First-principles data

Q: What does r²SCAN + spin-orbit coupling give for CB electrons in TiHfS4 (space group No. 12) (remark: The undoped crystal's own electrons and holes change the coefficient by 10 μV/K or more up to 10¹⁹ per cm³ at 600 K and up to 10²⁰ at 900 K, and the second set's often at heavier doping and lower temperature too. Those values, of which some even have their sign reversed, hang on the gap, and on giving electrons and holes the same relaxation time. r2SCAN usually makes a gap too narrow. HSE06 gives these bands a gap of 1.09 eV)?
A: The 600 K Seebeck coefficient when doped to 1e+18 carriers per cubic centimeter is -219 uV/K, the 600 K Seebeck coefficient when doped to 1e+19 carriers per cubic centimeter is -482 uV/K, the 600 K Seebeck coefficient when doped to 1e+20 carriers per cubic centimeter is -305 uV/K and the 600 K Seebeck coefficient when doped to 1e+21 carriers per cubic centimeter is -139 uV/K.

Task: estimate the r²SCAN result for ScAsTe (space group No. 62).
Answer: volume 22.5 Å^3/atom

Task: estimate the r²SCAN result for Au4GaSn5 (space group Immm).
Answer: Drude plasma energy ħΩ_p 5.36 eV, v_F,rms 8.35 ×10⁵ m/s, figure of merit ρ_0λ 15.2 ×10⁻¹⁶ Ω m², ħω_p,min 4.51 eV, largest principal plasma frequency 6.30 eV and best-axis ρλ 11.7 ×10⁻¹⁶ Ω m²

Task: estimate the PBEsol result for FeRe (space group No. 12).
Answer: calculated VBM–CBM gap 0.00 eV